Computed values

According to HSE06, diffusion of the N_O-V_O complex in alumina (R-3c) (corundum, q = +1) has a 3D migration barrier of 2.57 eV and a peak energy of the highest guest-atom jump of 1.74 eV.